DFT-r2SCAN run on Zr2AuNiCu2In2 (space group P-4m2, #115) finished: unit cell volume (Z = 1) = 135.0 Å³, volume per atom = 16.87 Å³
MACE-MPA-0 (machine-learned potential) run on Mo3Zr2N5 (space group R-3m) finished: unit cell volume (hexagonal axes, Z = 3) = 339.6 Å³
PET-OMat-S (machine-learned potential) run on La5Cu4Zn (space group P4/mmm, #123) finished: unit cell volume = 249.0 Å³, number of formula units Z = 1
DFT-r2SCAN run on Ce2Rh3Al (space group R-3m, #166) (remark: doubtful: a missing or small moment may come from starting with too little spin, or none) finished: unit cell volume (hexagonal axes) = 323.0 Å³, number of formula units Z = 3, volume per atom = 17.94 Å³
r²SCAN+rVV10 run on KNa2SbS4 (space group I-42m, #121) finished: unit cell volume = 389.8 Å³, number of formula units Z = 2
rVV10 run on C46H44N6S2 (space group P-1, #2) finished: unit cell volume (Z = 1) = 934.9 Å³
DFT-r2SCAN run on SrPt2AuO6 (space group Cmmm, #65) finished: unit cell volume (20 atoms) = 256.0 Å³
DFT-PBEsol run on GaAl4PAs4 (space group Imm2, #44) finished: unit cell volume = 447.2 Å³, number of formula units Z = 2, volume per atom = 22.36 Å³
TPSS run on SrNiO3 (space group P63mc, #186) finished: unit cell volume (10 atoms) = 121.9 Å³
PET-OMat-S (machine-learned potential) run on Pt6Al (space group R-3, #148) finished: unit cell volume (hexagonal axes) = 326.4 Å³, number of atoms in the cell = 21
DFT-HSE06 run on LuScAs2O8 (space group I-4, #82) finished: unit cell volume (24 atoms) = 258.6 Å³
HSE03 run on LiCa2Mg3Au6 (space group Cmmm) finished: unit cell volume = 476.9 Å³, number of atoms in the cell = 24
DFT-r2SCAN run on LiBa2Sr2Bi3O12 (space group Fmmm) finished: unit cell volume = 1197 Å³, number of atoms in the cell = 80
rVV10 run on SnCuO2 (space group P4mm) finished: unit cell volume (4 atoms) = 64.62 Å³
DFT-HSE06 run on LaBiSc2O6 (space group Pmc21, #26) finished: unit cell volume (20 atoms) = 263.2 Å³
DFT-PBEsol run on M′-type NdTaO4 finished: unit cell volume = 155.2 Å³, number of atoms in the cell = 12